Computed values

r²SCAN run on rock-salt RbBr in Fm-3m finished: unit-cell volume = 332.2 Å³, number of atoms in the cell = 8
r²SCAN run on intermetallic ScCo₂ in Fd3̄m finished: unit-cell volume (Z = 8) = 327.8 Å³, volume per atom = 13.66 Å³
SevenNet-0 (machine-learned potential) run on rubidium sodium cobalt hydride Rb₂NaCoH₆ in P3̄m1 finished: unit-cell volume = 161.7 Å³, number of formula units Z = 1
PBEsol run on yttrium scandium gallium nitride YScGaN₃ in Imm2 finished: unit-cell volume (12 atoms) = 141.5 Å³, volume per atom = 11.79 Å³
PBEsol run on yttrium hafnium nitride YHf₂N₃ in P3̄m1 finished: unit-cell volume (Z = 1) = 73.17 Å³
PBEsol run on intermetallic AgCoSn in I4/mmm finished: unit-cell volume (12 atoms) = 195.6 Å³, volume per atom = 16.30 Å³
r²SCAN+rVV10 run on copper gold telluride CuAuTe in F4̄3m finished: unit-cell volume = 239.9 Å³, number of atoms in the cell = 12
PBEsol run on magnesium manganese oxide MgMnO₂ in P4/mmm (remark: not the ground state) finished: unit-cell volume (Z = 1) = 40.81 Å³
PBE run on barium silver sulfide BaAg₂S₂ in P3̄m1 finished: unit-cell volume = 121.7 Å³, number of formula units Z = 1
r²SCAN run on intermetallic ThCd₃ in Pm3̄m finished: unit-cell volume = 102.7 Å³, number of atoms in the cell = 4
r²SCAN run on Rb₃SO₄F in P4̄3m finished: unit-cell volume = 178.9 Å³, number of atoms in the cell = 9
PET-OMat-S (machine-learned potential) run on lead tin mercury selenide PbSn₂HgSe₄ in Cmmm finished: unit-cell volume (16 atoms) = 440.4 Å³